DFT results

A U interstitial in K2UO4 (#139) was studied in r2SCAN with HSE06 band edges (remark: further charges may be stable), where its (+2/0) charge transition level above the VBM equals 2.43 eV and its (+2/0) charge transition level below the CBM equals 1.49 eV.
A substitutional C impurity at the P site in LiBeP (#129) was studied in r2SCAN with HSE06 band edges, where its (0/−1) charge transition level above the VBM equals 0.03 eV and its (0/−1) charge transition level below the CBM equals 1.74 eV.
An O-on-S antisite in CaSb10O10S6 (#15) (crystallographic site 8f, atomic coordinates (0.17, 0.07, 0.31)) was studied in DD-RSH-CAM (remark: The perfect crystal gains by a distortion that a defect or a carrier set off in another calculation, so it is probably unstable at 0 K, and these numbers are for the undistorted form), where its (+1/0) charge transition level above the VBM equals 0.62 eV and its (+1/0) charge transition level below the CBM equals 2.27 eV.
A substitutional F impurity at the O site in Na14Cd2O9 (#147) (1a site at (0, 0, 0)) was studied in r2SCAN with HSE06 band edges (remark: further charges may be stable), where its (+1/0) charge transition level above the VBM equals 2.79 eV and its (+1/0) charge transition level below the CBM equals 0.09 eV.
Within DFT-HSE06, Ga on Sc's site in amorphous Sc2O3 (mean over sites) (remark: this method failed its lab check; a learned potential made the glass) is found to have a (0/−2) charge transition level above the VBM of 4.60 eV and a (0/−2) charge transition level below the CBM of 0.89 eV.
A P-on-In antisite in Ca3InP3 (#62) was studied in r2SCAN with HSE06 band edges (remark: further charges may be stable), where its (+2/0) charge transition level above the VBM equals 0.66 eV, its (+2/0) charge transition level below the CBM equals 1.02 eV, its (0/−1) charge transition level above the VBM equals 1.13 eV, its (0/−1) charge transition level below the CBM equals 0.55 eV, its (−1/−2) charge transition level above the VBM equals 1.28 eV and its (−1/−2) charge transition level below the CBM equals 0.39 eV.
Al on Mg's site in SrCaMgSbAs (Cmc21) was studied in r2SCAN+rVV10 with HSE06 band edges, where its (+1/0) charge transition level above the VBM equals 1.54 eV and its (+1/0) charge transition level below the CBM equals 0.02 eV.
Al on Zr's site in Ba2ZrTiO6 (Fm-3m) was studied in r2SCAN with HSE06 band edges, where its (+1/−1) charge transition level above the VBM equals 0.98 eV and its (+1/−1) charge transition level below the CBM equals 2.88 eV.
An O vacancy in MgSe2O5 (#60) (8d site (0.19, 0.21, 0.16)) was studied in DD-RSH-CAM (remark: further charges may be stable), where its (+2/+1) charge transition level above the VBM equals 2.15 eV, its (+2/+1) charge transition level below the CBM equals 3.68 eV, its (+1/0) charge transition level above the VBM equals 2.47 eV and its (+1/0) charge transition level below the CBM equals 3.36 eV.
Mg on Al's site in In2AlN3 (Cmc21) was studied in DD-RSH-CAM (remark: further charges may be stable), where its (0/−1) charge transition level above the VBM equals 0.83 eV and its (0/−1) charge transition level below the CBM equals 1.49 eV.
Within DFT-HSE06, Zn on In's site next to a vacancy of In in bixbyite In2O3 (Ia-3) (remark: Zn_In–v_In(-4) may not be converged) is found to have a (−1/−4) charge transition level above the VBM of 2.56 eV and a (−1/−4) charge transition level below the CBM of 0.04 eV.
Cu on Sr's site in SrCu2O2 (I41/amd) was studied in r2SCAN with HSE06 band edges, where its (−1/−3) charge transition level above the VBM equals 3.02 eV and its (−1/−3) charge transition level below the CBM equals 0.17 eV.
Within r2SCAN+rVV10 with HSE06 band edges, a substitutional Mg impurity at the Li site in CsLiHgTe2 (#119) is found to have a (+1/0) charge transition level above the VBM of 1.49 eV and a (+1/0) charge transition level below the CBM of 0.01 eV.
Within DFT-HSE06, the Mg-vacancy pair (Mg_Zn–V_Ga) in InGaZnO4 (#10) (atomically ordered alloy) (remark: the host may rearrange around Mg_Zn–v_Ga(0)) is found to have a (0/−3) charge transition level above the VBM of 1.66 eV and a (0/−3) charge transition level below the CBM of 1.32 eV.
An O vacancy in Rb2Cd(SeO3)2 (#166) was studied in DFT-HSE06 (remark: further charges may be stable), where its (+2/+1) charge transition level above the VBM equals 1.05 eV, its (+2/+1) charge transition level below the CBM equals 4.40 eV, its (+1/0) charge transition level above the VBM equals 2.29 eV, its (+1/0) charge transition level below the CBM equals 3.16 eV, its (0/−2) charge transition level above the VBM equals 4.77 eV and its (0/−2) charge transition level below the CBM equals 0.68 eV.
Within DFT-HSE06, a substitutional F impurity at the O site in Sb2(SO4)3 (#14) (atomic position 4e: 0.09, 0.55, 0.24) is found to have a (+1/−1) charge transition level above the VBM of 2.82 eV and a (+1/−1) charge transition level below the CBM of 2.76 eV.